Computed values

Within r2SCAN+rVV10, In2Se2Te3 (space group Cmc21) is found to have a magnetic moment of 0.00 μB per formula unit.
Cu2Cd3P10 (space group R3m) was studied in r2SCAN, where its magnetic moment equals 0.00 μB per formula unit.
Al2GaMn6V3 (space group Immm) was studied in r2SCAN (remark: doubtful; another spin order may be lower), where its magnetic moment equals 12.86 μB per formula unit.
AgCoCsF6 (space group C2/c) was studied in r2SCANh, where its magnetic moment equals 0.00 μB per formula unit.